{"compound": "RbK3Na2As2", "space_group": "P3m1", "method": "r2SCAN+rVV10", "energy separation between the two highest valence bands [eV]": 0.00}